| Formula | Space group | Theory | Result |
|---|---|---|---|
| barium germanide (Ba2Ge) | Pnma | GGA-PBE | conventional cell volume 473.2 Å³; number of atoms in the cell 12; volume per atom 39.43 Å³ |
| Ga-I | - | GGA-PBEsol | conventional cell volume 152.5 Å³; number of atoms in the cell 8 |
| Pd2PtBi6 | P-31m | r2SCAN+rVV10 | conventional cell volume 239.4 Å³; number of atoms in the cell 9 |
| α-PtO2 | P-3m1 | r²SCAN | conventional cell volume (3 atoms) 36.03 Å³ |
| NaGeIO6 | P312 | r²SCAN | conventional cell volume (9 atoms) 112.1 Å³ |
| titanium molybdenum germanide (Ti2MoGe6) | C222 | r²SCAN | conventional cell volume (18 atoms) 278.6 Å³ |
| ScZr2Ni3 | P4/mmm | r²SCAN | conventional cell volume (Z = 1) 96.90 Å³ |
| Nb2Cu2SeS5 | Cm | SevenNet-0 (machine-learned potential) | conventional cell volume 342.0 Å³; number of atoms in the cell 20; volume per atom 17.10 Å³ |